Computed values

- K2Co(SeO3)2 (space group C2/m): r2SCAN+U Vzz(K) -1.28 ×10²¹ V/m², K-site field-gradient asymmetry parameter 0.10, K quadrupolar coupling magnitude 1.87 MHz, highest NQR transition frequency for K 0.936 MHz, Vzz(Co) 8.82 ×10²¹ V/m², Co-site field-gradient asymmetry parameter 0.68
- KMo2O2Cl6 (space group C2/m): r2SCAN+U+rVV10 Vzz(K) 0.59 ×10²¹ V/m², K-site field-gradient asymmetry parameter 0.62, K quadrupolar coupling magnitude 0.864 MHz, highest NQR transition frequency for K 0.458 MHz, Vzz(Mo) -16.3 ×10²¹ V/m², Mo-site field-gradient asymmetry parameter 0.24